Within DFT-LDA, CaRb2Cl2I2 (#139) is found to have a minimum optical phonon frequency ω_min at the Γ point (imaginary modes negative) of 33.95 1/cm. Within BEEF-vdW, CuLa (#63) is found to have a minimum optical phonon frequency ω_min at the Γ point (imaginary modes negative) of 72.74 1/cm. Within WC, AuAg2Ti (#139) is found to have a minimum optical phonon frequency ω_min at the Γ point (imaginary modes negative) of 119.6 1/cm. Ti2MoSi (Ama2) was studied in DFT (PBEsol), where its minimum optical phonon frequency ω_min at the Γ point (imaginary modes negative) equals 129.1 1/cm. Within PET-OMAD-S+D3(BJ) (machine-learned potential), NaAsF6 (#148) is found to have a minimum optical phonon frequency ω_min at the Γ point (imaginary modes negative) of 78.92 1/cm. ordered Mg0.5Cd0.25Zn0.25O (#38) was studied in PET-OMAD-S+D3(BJ) (machine-learned potential), where its minimum optical phonon frequency ω_min at the Γ point (imaginary modes negative) equals 67.82 1/cm, its κ_l,avg (300 K) equals 16.11 W/m-K and its lattice thermal conductivity (κ_xx + κ_yy + κ_zz)/3 at room temperature with one isotope per element equals 16.96 W/m-K. Sn5CoLa (#123) was studied in r2SCAN meta-GGA, where its minimum optical phonon frequency ω_min at the Γ point (imaginary modes negative) equals -27.77 1/cm. AuB (#139) (on the lattice of PtB) was studied in DFT (PBEsol), where its minimum optical phonon frequency ω_min at the Γ point (imaginary modes negative) equals 48.70 1/cm.